Ba1 Fe4 O11 Ti2 in C2/c, No. 15; r²SCAN+U; hole effective mass along b 1.5 m_e; hole eff. mass (a direction) 3.2 m_e
Ba1 Be2 F8 Mn1 in C2/m, No. 12; r²SCAN+U; hole effective mass along b 14 m_e
Li1 Pu1 Rb1 Te3 in Cmcm, No. 63; r²SCAN+rVV10; m_h* along c 0.87 m_e; hole eff. mass (a direction) 3.2 m_e; hole effective mass along b 24 m_e
Br8 Na1 Sb1 Sn2 in P2/m, No. 10; r²SCAN+rVV10; effective mass of holes in a direction inclined at 8° to [10−1] 0.37 m_e; hole effective mass along b 0.70 m_e; effective mass of holes in a direction inclined at 12° to [101] 0.81 m_e
Cs2US2Br4 in C2/m; r²SCAN+rVV10; effective mass of holes in the [10−1] direction 2.8 m_e; hole effective mass along b 14 m_e; m_h at 25° to [001] 16 m_e
Ge7 Si9 in P1, No. 1; r²SCAN; m_h* (17° from a) 0.27 m_e; effective mass of holes in a direction inclined at 18° to [011] 0.28 m_e; effective mass of holes in a direction inclined at 3° to [01−1] 0.29 m_e
Ag1 Na4 O8 Tl3 in C2/m, No. 12; r²SCAN; hole effective mass along b 0.86 m_e; m_h at 26° to the (001) plane normal 11 m_e
paralaurionite (lead hydroxychloride); r²SCAN+rVV10; hole eff. mass (a direction) 0.55 m_e; hole effective mass along b 4.2 m_e; effective mass of holes along c* 5.4 m_e
Ti3V2O9 in C2/c; r²SCAN+U; m_h at 6° to [001] 7.4 m_e; hole effective mass along b 10 m_e; effective mass of holes at 6° to the bc-plane normal 33 m_e
Bi2 In1 Mg1 O6 in R3, No. 146; r²SCAN; m_h (∥ ab) 4.0 m_e; m_h* along c 3.3 m_e
Fe₃O₄ (iron(II,III) oxide) in Imma, No. 74; r²SCAN+U; m_h* along c 1.5 m_e; hole effective mass along b 4.3 m_e; hole eff. mass (a direction) 7.7 m_e
CaNpCl6 in C2/m; r²SCAN+rVV10; effective mass of holes in a direction inclined at 4° to [101] 40 m_e; hole effective mass along b 46 m_e
C₁₂H₈Cl₆O₂ in P-1, No. 2; r²SCAN+rVV10; m_h at 2° to [001] 5.7 m_e; effective mass of holes at 4° to the ac-plane normal 48 m_e
C₂₂H₁₄O in P-1, No. 2; r²SCAN+rVV10; effective mass of holes in a direction inclined at 4° to [101] 3.5 m_e; effective mass of holes at 10° to the ac-plane normal 29 m_e
Fe1 Li1 O6 Pm2 in R-3, No. 148; r²SCAN+U; m_h (∥ ab) 3.6 m_e; m_h* along c 0.83 m_e
C₂H₆KO₆P in P2₁/c, No. 14; r²SCAN+rVV10; hole effective mass along b 15 m_e; m_h* normal to the bc plane 19 m_e; m_h* along c 26 m_e
Mg1 Mn1 O2 in R-3m, No. 166; r²SCAN+U; m_h (∥ ab) 2.8 m_e; m_h* along c 1.8 m_e
Cu1 Hf1 In1 S1 Te2 in Cmcm, No. 63; r²SCAN; hole eff. mass (a direction) 0.10 m_e; hole effective mass along b 1.5 m_e; m_h* along c 1.8 m_e
Ho1 Na4 Sc3 Se8 in R-3m, No. 166; r²SCAN; m_h (∥ ab) 0.45 m_e; m_h* along c 4.4 m_e
K2 O6 U1 W1 in I4/mmm, No. 139; r²SCAN+U; m_h (∥ ab) 3.2 m_e
C₁₃H₁₀N₂O₄ in P-1, No. 2; r²SCAN+rVV10; effective mass of holes in a direction inclined at 16° to [111] 3.0 m_e; effective mass of holes in a direction inclined at 19° to [11−1] 7.2 m_e; effective mass of holes in a direction inclined at 12° to [1−10] 23 m_e
double perovskite Ca2FeOsO6 in P21/c; r²SCAN+U; hole effective mass along b 2.7 m_e; effective mass of holes in a direction inclined at 21° to [101] 2.8 m_e; effective mass of holes in a direction inclined at 15° to [10−1] 3.7 m_e
Cu1 Mn2 O24 P6 V3 in P1, No. 1; r²SCAN+U; m_h* normal to the bc plane 13 m_e
Li3 Mg2 Pa1 Se6 in C2/m, No. 12; r²SCAN; hole effective mass along b 0.53 m_e; effective mass of holes in a direction inclined at 12° to [101] 0.76 m_e; effective mass of holes in a direction inclined at 13° to [10−1] 3.6 m_e